Sc$_3$GeN [#127], (100) slab, 12.2 Å film by HSE06 hybrid DFT (remark: doubtful: it includes the strain energy of another functional's geometry) → surface energy γ 1.35 J/m2
C$_{14}$H$_{16}$F$_3$NO$_2$ [#2] by r²SCAN+rVV10 → E$_{hull}$ 210 meV per atom, cohesive energy E$_c$ 4.79 eV per atom, density 1.51 g/cm³
ReWS$_2$Te$_2$ [#8], at 6 GPa by HSE06+D3(BJ) → calculated E$_g$ 0.00 eV
Pd$_2$Y$_3$ [#127] by r2SCAN meta-GGA → Pd–Pd nearest-neighbor distance 2.92 angstrom, shortest Y–Pd bond length 3.00 angstrom
TaCr2 [P63/mmc] by r2SCAN meta-GGA → Cr–Cr nearest-neighbor distance 2.39 angstrom, shortest Ta–Cr bond length 2.84 angstrom
β-Lu$_2$Si$_2$O$_7$(110) deposited on cubic Si(111) by r²SCAN+rVV10 → minimum distance across the interface d$_{min}$ 1.79 angstrom
Ni$_4$Li$_3$KF$_{12}$ [#204] by r²SCAN+U → E$_{hull}$ 26 meV per atom, density 4.05 g/cm³
In$_2$Ir [#140] by DFT-LDA (remark: doubtful: it includes the strain energy of another functional's geometry) → enthalpy of formation -0.18 eV per atom
CuTaZrHf [#139] by DFT (PBEsol) (remark: doubtful: the cell and its end members may not have kept one structure) → energy of mixing ΔE$_{mix}$ (reference states: HfZr$_2$Cu and HfTa$_2$Cu, both in space group P4/mmm) 41.75 meV per atom
MnKCs$_2$F$_6$ [#139] by r²SCAN + spin-orbit coupling → orbital magnetic moment of manganese with spins along c -0.027 μ_B
Ca3Mg12Rh4 [P63/mmc] by r2SCAN meta-GGA → enthalpy of formation -0.32 eV per atom
Sr2K2NiO2S2 [I4/mmm] by MACE-MPA-0 (machine-learned potential) → elastic stiffness coefficient c$_{44}$ 4.02 GPa, Poisson's ratio (Voigt–Reuss–Hill average) 0.317, polycrystalline longitudinal sound velocity 3.643 km s⁻¹, polycrystalline transverse sound velocity 1.884 km s⁻¹, Debye temperature derived from elastic moduli 227.1 K
monoclinic Sb$_2$AsS$_2$(20$\bar{1}$)/tetragonal SrO$_2$(001) stack by r²SCAN+rVV10 with HSE06 band edges → valence-band edge of Sb$_2$AsS$_2$ above that of SrO$_2$ 1.97 eV, conduction-band edge of Sb$_2$AsS$_2$ above that of SrO$_2$ -2.13 eV
Ac2CdN2Br2 [C2/m] by r²SCAN+rVV10 → mean Bader basin volume V$_{Bader}$ of Cd 21.1 Å3, mean Bader basin volume V$_{Bader}$ of Ac 25.1 Å3, mean Bader basin volume V$_{Bader}$ of N 16.9 Å3, mean Bader basin volume V$_{Bader}$ of Br 35.2 Å3
monoclinic Mg-Sn-Bi compound Mg4SnBi [C2/c] by r2SCAN meta-GGA → D(E$_F$) with spin-orbit interaction 0.30 per eV per atom
Ga$_2$Co$_2$Mg [#127] by r2SCAN meta-GGA → ρ × λ (worst axis) 37.9 ×10⁻¹⁶ Ω m²